Formula  Symmetry  System  Functional  Remark  Result
ScInSnAl  Pmmm, #47  -  HSE06  -  electronic DOS in a window of about ±0.2 eV centered on the Fermi energy 0.390 states/eV per atom; G_VRH 26.00 GPa; Hill Young's modulus E_H 69.42 GPa; isotropic Poisson ratio (VRH) 0.335; polycrystalline P-wave velocity 4.209 km/s; transverse acoustic velocity v_T in polycrystalline form 2.095 km/s
Zn2ZrGe2  Cmcm, #63  -  BLYP  -  electronic DOS in a window of about ±0.2 eV centered on the Fermi energy 0.304 states/eV per atom
ReMoSe4  Cmmm, #65  -  PBEsol  -  electronic DOS in a window of about ±0.2 eV centered on the Fermi energy 0.581 states/eV per atom
HfRu3N4  Pm-3m  -  PBEsol  -  electronic DOS in a window of about ±0.2 eV centered on the Fermi energy 0.895 states/eV per atom; spin polarisation near the Fermi level -7.52 %; G_VRH 37.64 GPa; Hill Young's modulus E_H 108.6 GPa; C11 557.9 GPa; C12 190.7 GPa
RhGe2  Fm-3m, #225  -  r2SCAN  -  electronic DOS in a window of about ±0.2 eV centered on the Fermi energy 0.377 states/eV per atom; average Fermi velocity 7.982 10⁵ m/s; G_VRH 19.44 GPa; Hill Young's modulus E_H 55.74 GPa; C11 160.0 GPa; C12 129.6 GPa
Pt3TeSe3S2  Cm, #8  -3% biaxial strain in the (010) plane  LDA  -  electronic DOS in a window of about ±0.2 eV centered on the Fermi energy 0.226 states/eV per atom
NiAu2CuSn2  Immm  (001) surface, 12.7 Å film  SCAN+rVV10  doubtful  electronic DOS in a window of about ±0.2 eV centered on the Fermi energy 0.538 states/eV per atom
NbRu5  P-62m, #189  -  optB88-vdW  -  electronic DOS in a window of about ±0.2 eV centered on the Fermi energy 1.039 states/eV per atom
TaZn3  P63/mmc  (0001) surface, 15.5 Å film  HSE06  -  electronic DOS in a window of about ±0.2 eV centered on the Fermi energy 0.322 states/eV per atom
AuAgSn  P4/nmm, #129  -  LDA  -  electronic DOS in a window of about ±0.2 eV centered on the Fermi energy 0.342 states/eV per atom
NdInOSe2  P4/nmm  at 4.5 GPa  PBEsol+SOC  -  electronic DOS in a window of about ±0.2 eV centered on the Fermi energy 1.188 states/eV per atom; maximum spin magnetic moment on a single atom 2.715 μ_B; maximum absolute m_orb over all atomic sites 2.092 μ_B
Ba2HfNbSe6  P4/mmm, #123  -  vdW-DF  -  electronic DOS in a window of about ±0.2 eV centered on the Fermi energy 0.323 states/eV per atom
PtPd2Au  P4/mmm, #123  +1% biaxial strain in the (001) plane  PBEsol  -  electronic DOS in a window of about ±0.2 eV centered on the Fermi energy 1.487 states/eV per atom; average Fermi velocity 2.710 10⁵ m/s; half-trace of the in-plane stress tensor (compression negative) 1.467 GPa
CaAuZn3  -  thin film exposing the (100) face, about 8 Å thick, with Cu for the outermost Au  r2SCAN  -  electronic DOS in a window of about ±0.2 eV centered on the Fermi energy 0.481 states/eV per atom
Ag4Cu3  I4/mmm, #139  -  PBEsol  -  electronic DOS in a window of about ±0.2 eV centered on the Fermi energy 0.289 states/eV per atom
NbSnSSe3  P3m1, #156  -  rVV10  doubtful: it relaxed to a cell whose proportions differ from the given one's by over 8%  electronic DOS in a window of about ±0.2 eV centered on the Fermi energy 0.474 states/eV per atom
Sn3ZnS4  Pm-3m, #221  -  LDA  -  electronic DOS in a window of about ±0.2 eV centered on the Fermi energy 0.211 states/eV per atom; G_VRH 32.42 GPa; Hill Young's modulus E_H 84.02 GPa; C11 157.6 GPa; C12 24.03 GPa; C44 19.07 GPa
NiCu3Mg2  P-3m1, #164  -  MS2  -  electronic DOS in a window of about ±0.2 eV centered on the Fermi energy 0.532 states/eV per atom
RhCu2Zn4  I4/mmm, #139  -  LDA  -  electronic DOS in a window of about ±0.2 eV centered on the Fermi energy 0.341 states/eV per atom
body-centered cubic Ge  Im-3m, #229  -  AM05  -  electronic DOS in a window of about ±0.2 eV centered on the Fermi energy 0.494 states/eV per atom; average Fermi velocity 15.78 10⁵ m/s
PtPd3Ni2Si3  Amm2, #38  +0.75% biaxial strain in the (001) plane  r2SCAN  -  electronic DOS in a window of about ±0.2 eV centered on the Fermi energy 0.235 states/eV per atom; strain energy per atom 0.953 meV/atom; half-trace of the in-plane stress tensor (compression negative) 1.609 GPa
Pt2ZrS4Te2  P3m1, #156  -  vdW-DF3-opt2  -  electronic DOS in a window of about ±0.2 eV centered on the Fermi energy 0.242 states/eV per atom
CaZrIr2  P4/mmm, #123  -4.5% biaxial strain in the (001) plane, other dimensions held  HSE06  -  electronic DOS in a window of about ±0.2 eV centered on the Fermi energy 0.252 states/eV per atom; strain energy per atom 85.07 meV/atom; half-trace of the in-plane stress tensor (compression negative) -17.83 GPa
MgRh2Ga  Fm-3m, #225  -  rMS-RPBEl  -  electronic DOS in a window of about ±0.2 eV centered on the Fermi energy 0.282 states/eV per atom; average Fermi velocity 8.117 10⁵ m/s
Fe2PtPdNi2  P4/mmm, #123  (101) surface, 7.7 Å film  LDA  -  electronic DOS in a window of about ±0.2 eV centered on the Fermi energy 1.081 states/eV per atom; spin polarisation near the Fermi level -62.40 %; maximum spin magnetic moment on a single atom 3.057 μ_B
Ta3Pd  Pm-3n  -  HISS+SOC  -  electronic DOS in a window of about ±0.2 eV centered on the Fermi energy 0.751 states/eV per atom
ScZr4In  Cmmm, #65  -  rev-vdW-DF2  -  electronic DOS in a window of about ±0.2 eV centered on the Fermi energy 1.199 states/eV per atom
BaAl2GaSi  I4mm, #107  -  LDA+U  -  electronic DOS in a window of about ±0.2 eV centered on the Fermi energy 0.436 states/eV per atom
AgGaTe2  P3m1, #156  -  revTPSS  -  electronic DOS in a window of about ±0.2 eV centered on the Fermi energy 0.678 states/eV per atom
MgSr2Zn  Fm-3m  -  r2SCAN  -  electronic DOS in a window of about ±0.2 eV centered on the Fermi energy 0.755 states/eV per atom; average Fermi velocity 5.124 10⁵ m/s; directionally averaged bare plasma frequency 4.258 eV; orientationally averaged ρλ figure of merit 15.97 10⁻¹⁶ Ω m²
Ti4Mo3  I4/mmm, #139  on the lattice of V4Mo3  WC  -  electronic DOS in a window of about ±0.2 eV centered on the Fermi energy 1.360 states/eV per atom
Mg2Y2Cu  Ibam, #72  (100) surface, 6.4 Å film  PBEsol  -  electronic DOS in a window of about ±0.2 eV centered on the Fermi energy 0.863 states/eV per atom